compound	space group	case	theory	result
Sn9Si2C	P3m1	-	MS-PBEl	DOS near EF (about ±0.4 eV) 0.202 states/eV per atom
TiNiSi₄	C2/m	neutral Si-site vacancy (VSi) (next to 4 Ni and 6 Si), 36-atom cell	GGA-PBEsol	DOS near EF (about ±0.4 eV) 0.353 states/eV per atom
La₂Au₃Al	Pmm2	-	r²SCAN	La 5d orbital occupancy per atom 2.2; band center ε_5d − EF of occupied La states -2.64 eV; La 4f orbital occupancy per atom 0.2; band center ε_4f − EF of occupied La states -2.08 eV; Au 5d orbital occupancy per atom 9.6; band center ε_5d − EF of occupied Au states -4.94 eV
Rh(B) alloy at 700 K	-	-	r²SCAN	GB segregation free energy -1.075 eV; segregation energy at the most favorable site -1.169 eV; volume change per dissolved impurity atom 8.782 Å3